formula; symmetry; theory; result
Al1 As4 B3; Imm2, No. 44; revPBE+D3(BJ); conventional cell volume (Z = 2) 285.4 Å³
Eu1 Ge3 Ir1; I4mm, No. 107; HSEsol; "cell volume 192.7 Å³; number of formula units Z 2"